Crystal  Symmetry  Method  Result
BPd6Sr2Zn  R-3m  DFT-r2SCAN  magnitude of the Pd quadrupole coupling constant 123 MHz; max. NQR freq. (Pd) 36.4 MHz; zinc electric field gradient (V_zz) -8.10 ×10²¹ V/m²; quadrupole asymmetry parameter for zinc 0.00; magnitude of the Zn quadrupole coupling constant 23.9 MHz; max. NQR freq. (Zn) 7.17 MHz
C15 ZrV2  Fd-3m  DFT-r2SCAN  magnitude of the V quadrupole coupling constant 1.66 MHz; max. NQR freq. (V) 0.355 MHz
NaVTeO6  P-31c  DFT-r2SCAN  magnitude of the O quadrupole coupling constant 4.94 MHz; max. NQR freq. (O) 1.45 MHz
GeNiV2  P4/mmm  DFT-r2SCAN  magnitude of the Ni quadrupole coupling constant 17.9 MHz; max. NQR freq. (Ni) 8.93 MHz; germanium electric field gradient (V_zz) -5.60 ×10²¹ V/m²; quadrupole asymmetry parameter for germanium 0.00; magnitude of the Ge quadrupole coupling constant 26.5 MHz; max. NQR freq. (Ge) 4.42 MHz
CrNb2Si2  P4/mbm  DFT-r2SCAN  magnitude of the Cr quadrupole coupling constant 8.93 MHz; max. NQR freq. (Cr) 4.47 MHz; silicon electric field gradient (V_zz) 1.47 ×10²¹ V/m²; quadrupole asymmetry parameter for silicon 0.93
SBr3Cl  Pmn21  r2SCAN+rVV10  magnitude of the Cl quadrupole coupling constant 78.2 MHz; max. NQR freq. (Cl) 39.1 MHz
BiGeKS4  P2_1/c  r2SCAN+rVV10  magnitude of the Bi quadrupole coupling constant 116 MHz; max. NQR freq. (Bi) 19.3 MHz; germanium electric field gradient (V_zz) 3.15 ×10²¹ V/m²; quadrupole asymmetry parameter for germanium 0.79; magnitude of the Ge quadrupole coupling constant 14.9 MHz; max. NQR freq. (Ge) 2.36 MHz
AlNiPdPt  I-4m2  DFT-r2SCAN  magnitude of the Pd quadrupole coupling constant 40.0 MHz